Simulation summary

GGA-PBEsol run on SbTeO in I4/mmm finished: unit-cell volume = 260.3 Å³, number of formula units Z = 4, volume per atom = 21.69 Å³
r²SCAN run on YTl2BiSeS3 in Pm finished: unit-cell volume (8 atoms) = 220.4 Å³
optB88-vdW run on ordered CdS0.2Se0.8 in R3m finished: unit-cell volume (hexagonal axes) = 863.9 Å³, number of atoms in the cell = 30
r²SCAN run on Ti2Os3Si in P-3m1 finished: unit-cell volume = 83.34 Å³, number of formula units Z = 1, volume per atom = 13.89 Å³
r²SCAN run on Rb2TlTaSe4 in I-42m finished: unit-cell volume (16 atoms) = 553.2 Å³
r²SCAN run on PbBeF4 in Pnma finished: unit-cell volume (Z = 4) = 304.3 Å³
SevenNet-0+D3(BJ) (machine-learned potential) run on Ag2InSbSe4 in C2 finished: unit-cell volume = 460.9 Å³, number of atoms in the cell = 16
HSE06+D3 run on CH2As4 in P1 finished: unit-cell volume (7 atoms) = 140.0 Å³
r2SCAN+rVV10 run on Ag12Ti5SnS18 in P1 finished: unit-cell volume (36 atoms) = 714.2 Å³
GGA-PBE run on zinc-blende AlP in F-43m finished: unit-cell volume (Z = 4) = 167.1 Å³
GGA-PBEsol run on CrHfCN in R3m (remark: not the ground state) finished: unit-cell volume (hexagonal axes) = 122.6 Å³, number of atoms in the cell = 12
r2SCAN+D4 run on (C6O2Cl4)(Cl2) in P21/c finished: unit-cell volume (28 atoms) = 511.0 Å³, volume per atom = 18.25 Å³